Cs2LiAu3F12 [No. 148] was studied in HSE, where its calculated bandgap energy equals 4.60 eV.
Free holes in ordered Cd0.75Zn0.25O [No. 31] was studied in r2SCAN with spin–orbit coupling (remark: The undoped crystal's own electrons and holes change the coefficient by 10 μV/K or more up to 10¹⁸ per cm³ at 300 K, up to 10¹⁹ at 600 K and up to 10²⁰ at 900 K, and the second set's often at heavier doping and lower temperature too. Those values, of which some even have their sign reversed, hang on the gap, and on giving electrons and holes the same relaxation time. r2SCAN usually makes a gap too narrow. HSE06 gives these bands a gap of 1.29 eV), where its thermoelectric power at 900 K and a carrier density of 1e+18 cm⁻³ equals -136 μV K⁻¹, its thermoelectric power at 900 K and a carrier density of 1e+19 cm⁻³ equals -95 μV K⁻¹, its thermoelectric power at 900 K and a carrier density of 1e+20 cm⁻³ equals 295 μV K⁻¹ and its thermoelectric power at 900 K and a carrier density of 1e+21 cm⁻³ equals 203 μV K⁻¹.
ZrTe4Cl6 [P-1] was studied in r2SCAN+rVV10, where its energy above the convex hull equals 8 meV atom⁻¹, its E_coh per atom equals 3.34 eV atom⁻¹, its theoretical density equals 3.84 g/cc and its heat of formation with spin-orbit effects included equals -1.173 eV atom⁻¹.
Within r²SCAN, CsTe2O6 [No. 166] is found to have a B/G ratio of 1.56, a longitudinal sound velocity of 6.16 km s⁻¹, a speed of sound (transverse waves) of 3.62 km s⁻¹, an average sound velocity of 4.01 km s⁻¹, a characteristic Debye temperature Θ of 477 K and a minimum lattice thermal conductivity κ_min of 1.2 W/m·K.